According to r²SCAN, Mo<sub>2</sub>Re<sub>2</sub>CN (P-6m2) has a volume of the unit cell of 70.32 Å³ and a number of formula units Z of 1.
According to GGA-PBEsol, HfMoCN (P3m1) has a volume of the unit cell of 43.73 Å³ and a number of atoms in the cell of 4.
According to PET-OMat-S (machine-learned potential), high-pressure UO<sub>3</sub> has a volume of the unit cell of 220.2 Å³ and a number of formula units Z of 4.
At the r²SCAN level, AgZn2AlS4 (I-42m) shows a volume of the unit cell of 326.0 Å³ and a number of formula units Z of 2.
According to rVV10, W<sub>3</sub>SnS<sub>7</sub>Se (P3m1) has a volume of the unit cell of 240.0 Å³, a number of atoms in the cell of 12 and a volume per atom of 20.00 Å³.
According to SevenNet-0+D3(BJ) (machine-learned potential), As2 O8 Sr1 Ti1 (C2/c) has a volume of the unit cell of 671.1 Å³ and a number of atoms in the cell of 48.
According to GGA-PBEsol, CuRuRhNi (F-43m) has a volume of the unit cell (Z = 4) of 199.2 Å³.
According to r²SCAN, NaMgZr<sub>2</sub>F<sub>11</sub> (C2/m) has a volume of the unit cell of 421.2 Å³, a number of atoms in the cell of 30 and a volume per atom of 14.04 Å³.
According to r²SCAN, La<sub>3</sub>BiIn<sub>4</sub>O<sub>12</sub> (Pm) has a volume of the unit cell of 281.0 Å³ and a number of formula units Z of 1.
According to r²SCAN, Ba<sub>2</sub>CdP<sub>2</sub> (Cmc2<sub>1</sub>) has a volume of the unit cell (Z = 4) of 615.8 Å³ and a volume per atom of 30.79 Å³.
At the GGA-PBE level, LiBiPb2O6 (P4/mmm) shows a volume of the unit cell of 153.5 Å³, a number of formula units Z of 1 and a volume per atom of 15.35 Å³.
At the r²SCAN level, tetragonal ZrOS (P4/nmm) shows a volume of the unit cell (Z = 2) of 82.68 Å³.
According to rVV10, α-SnO (P4/nmm) has a volume of the unit cell (Z = 2) of 74.86 Å³.
At the r²SCAN level, Li<sub>4</sub>IrH<sub>3</sub> (P-6m2) shows a volume of the unit cell of 71.76 Å³, a number of formula units Z of 1 and a volume per atom of 8.970 Å³.
According to r²SCAN, Tl<sub>2</sub>TcF<sub>6</sub> (P-3m1) has a volume of the unit cell of 148.3 Å³ and a number of formula units Z of 1.
According to GGA-PBEsol, InNO4 (P3121) has a volume of the unit cell (Z = 3) of 178.5 Å³.
At the HSE level, Ca4Ti3O10 (Pmc21) shows a volume of the unit cell (Z = 4) of 790.2 Å³.
According to BLYP, MoAu (Cmme) has a volume of the unit cell of 144.7 Å³ and a number of atoms in the cell of 8.
According to vdW-DF3-opt2, zircon-type LuVO4 (I41/amd) has a volume of the unit cell (24 atoms) of 307.9 Å³.
According to GGA-PBEsol, zinc-blende Si<sub>0.5</sub>Ge<sub>0.5</sub> (F-43m) has a volume of the unit cell (8 atoms) of 171.6 Å³.
At the r²SCAN level, BaPdCuSi (R3m) shows a volume of the unit cell (hexagonal axes) of 266.3 Å³, a number of formula units Z of 3 and a volume per atom of 22.20 Å³.
According to PET-MAD-S 1.6 (machine-learned potential), ZrGa<sub>7</sub> (Fm-3m) has a volume of the unit cell (Z = 4) of 556.9 Å³ and a volume per atom of 17.40 Å³.
According to r2SCAN+rVV10, KGaGe (P6<sub>3</sub>/mmc) has a volume of the unit cell (6 atoms) of 164.2 Å³.
At the LDA level, ordered Mg<sub>0.4</sub>Cd<sub>0.6</sub>S (R3m) shows a volume of the unit cell (hexagonal axes) of 704.7 Å³ and a number of atoms in the cell of 30.